Computed values

## SnSb2Te4 [R-3m], uniaxial [1-100] strain of -1.5%
rVV10 results
minimum optical phonon frequency ω_min at the Γ point (imaginary modes negative): 32.81 cm-1

## CrPb4 [Im-3m]
AM05 results
remark: not the ground state
minimum optical phonon frequency ω_min at the Γ point (imaginary modes negative): -33.98 cm-1

## Ca2PdCuAl4 [Amm2]
PBEsol results
minimum optical phonon frequency ω_min at the Γ point (imaginary modes negative): 112.2 cm-1
λ_ep: 0.297
electron mean free path λ (300 K): 10.32 nm

## HfIn3N4 [Pm-3m], +1.6% biaxial strain in the (110) plane
GFN1-xTB (tight binding) results
minimum optical phonon frequency ω_min at the Γ point (imaginary modes negative): -197.2 cm-1

## 1T-TaS2 [P-3m1]
vdW-DF3-opt1 results
minimum optical phonon frequency ω_min at the Γ point (imaginary modes negative): 220.9 cm-1

## gray arsenic [R-3m], uniaxial [1-100] strain of +2%
vdW-DF3-opt2 results
minimum optical phonon frequency ω_min at the Γ point (imaginary modes negative): 157.0 cm-1

## MgTaI4 [R-3m]
rVV10 results
minimum optical phonon frequency ω_min at the Γ point (imaginary modes negative): 18.45 cm-1

## Li2BaSe2 [P-3m1], on the lattice of Li2SrSe2
PBEsol results
minimum optical phonon frequency ω_min at the Γ point (imaginary modes negative): 103.6 cm-1
average high-frequency dielectric constant: 5.361
orientationally averaged refractive index in the long-wavelength limit: 2.315
birefringence (n_e − n_o): -0.003

## CsO2F2 [C2/m]
HSE06 results
remark: doubtful: it relaxed to a cell whose proportions differ from the given one's by over 8%
minimum optical phonon frequency ω_min at the Γ point (imaginary modes negative): -93.43 cm-1

## Ag2SrGeCl6 [R3]
PBEsol results
minimum optical phonon frequency ω_min at the Γ point (imaginary modes negative): 39.77 cm-1
average high-frequency dielectric constant: 4.160
orientationally averaged refractive index in the long-wavelength limit: 2.039
birefringence (n_e − n_o): -0.028

## CrB-type niobium monoboride, -1.6% equibiaxial strain in (001)
SevenNet-0 (machine-learned potential) results
minimum optical phonon frequency ω_min at the Γ point (imaginary modes negative): 138.5 cm-1

## GaAl3N3As [P3m1]
HSE06 results
minimum optical phonon frequency ω_min at the Γ point (imaginary modes negative): 64.96 cm-1